{"formula": "Sc₂SbAsO₆", "sg": "#160", "xc": "PBEsol", "computed band gap [eV]": 3.6}